Calculated properties

Crystal; Symmetry; Functional; Remark; Result
CuZn2GaS4; I-42m; Boltzmann equation in r2SCAN; -; "off-diagonal share of the lattice thermal conductivity at 300 K from r2SCAN Boltzmann transport 2.00 %; r2SCAN Boltzmann-transport lattice thermal conductivity anisotropy (highest/lowest direction) at 300 K 1.04; lattice thermal conductivity along the least conductive direction at 300 K (r2SCAN) 16.0 W/(m K); r2SCAN BTE mode-averaged phonon linewidth normalized by frequency at 300 K 2.30 %; average κL at 300 K (BTE, r2SCAN) 16.14 W/(m K)"
CaAl₂Se₄; No. 66; Boltzmann equation in r2SCAN+rVV10; -; "off-diagonal share of the lattice thermal conductivity at 300 K from r2SCAN Boltzmann transport 7.28 %; r2SCAN Boltzmann-transport lattice thermal conductivity anisotropy (highest/lowest direction) at 300 K 2.63; r2SCAN BTE phonon thermal conductivity κph in the direction of poorest heat conduction at 300 K 1.51 W/(m K); r2SCAN BTE mode-averaged phonon linewidth normalized by frequency at 300 K 1.88 %; mean phonon thermal conductivity κph at 300 K calculated using r2SCAN with van der Waals corrections 2.34 W/(m K)"
Gd₃FeO₆; No. 36; Boltzmann equation in r2SCAN; -; "off-diagonal share of the lattice thermal conductivity at 300 K from r2SCAN Boltzmann transport 7.60 %; r2SCAN BTE mode-averaged phonon linewidth normalized by frequency at 300 K 2.09 %"
Tl₂Te₃O₇; No. 2; Boltzmann equation in r2SCAN+rVV10; relaxed again to a volume 11% smaller than its try's; "off-diagonal share of the lattice thermal conductivity at 300 K from r2SCAN Boltzmann transport 39.58 %; r2SCAN BTE mode-averaged phonon linewidth normalized by frequency at 300 K 4.78 %"
MgCdSi₂P₄; No. 82; Boltzmann equation in r2SCAN+rVV10; -; "off-diagonal share of the lattice thermal conductivity at 300 K from r2SCAN Boltzmann transport 0.74 %; r2SCAN Boltzmann-transport lattice thermal conductivity anisotropy (highest/lowest direction) at 300 K 1.13; r2SCAN BTE phonon thermal conductivity κph in the direction of poorest heat conduction at 300 K 12.42 W/(m K); r2SCAN BTE mode-averaged phonon linewidth normalized by frequency at 300 K 0.74 %; mean phonon thermal conductivity κph at 300 K calculated using r2SCAN with van der Waals corrections 13.47 W/(m K)"
LaAgOSe; P4/nmm; Boltzmann equation in r2SCAN; -; "off-diagonal share of the lattice thermal conductivity at 300 K from r2SCAN Boltzmann transport 8.98 %; r2SCAN Boltzmann-transport lattice thermal conductivity anisotropy (highest/lowest direction) at 300 K 4.31; r2SCAN BTE phonon thermal conductivity κph in the direction of poorest heat conduction at 300 K 0.54 W/(m K); r2SCAN BTE mode-averaged phonon linewidth normalized by frequency at 300 K 7.17 %; average κL at 300 K (BTE, r2SCAN) 1.73 W/(m K)"
chalcopyrite MgSnAs2; I-42d; Boltzmann equation in r2SCAN; -; "off-diagonal share of the lattice thermal conductivity at 300 K from r2SCAN Boltzmann transport 0.81 %; r2SCAN Boltzmann-transport lattice thermal conductivity anisotropy (highest/lowest direction) at 300 K 1.05; r2SCAN BTE phonon thermal conductivity κph in the direction of poorest heat conduction at 300 K 13.71 W/(m K); r2SCAN BTE mode-averaged phonon linewidth normalized by frequency at 300 K 0.70 %; average κL at 300 K (BTE, r2SCAN) 13.95 W/(m K)"
ilmenite-type ZnSiO3; R-3; Boltzmann equation in r2SCAN; -; "off-diagonal share of the lattice thermal conductivity at 300 K from r2SCAN Boltzmann transport 3.59 %; r2SCAN Boltzmann-transport lattice thermal conductivity anisotropy (highest/lowest direction) at 300 K 1.72; r2SCAN BTE phonon thermal conductivity κph in the direction of poorest heat conduction at 300 K 8.47 W/(m K); average frequency-normalised phonon broadening at 300 K at the r2SCAN level 1.4 %; average κL at 300 K (BTE, r2SCAN) 12.56 W/(m K)"